DFT results

At the r²SCAN level, CaFeAuP (#129) shows a resistivity × MFP, worst axis of 52.5 ×10⁻¹⁶ Ω m².

At the r²SCAN level, BaAu2Zn3 (#191) shows a resistivity × MFP, worst axis of 20.5 ×10⁻¹⁶ Ω m².